First-principles data

With r2SCAN+U, we obtain for Cr2 Ni1 O7 (P21/c, no. 14) (temperature: 300) a free path beyond which half of the heat is carried at 300 K by the Boltzmann equation in r2SCAN+U of 8.3 nm.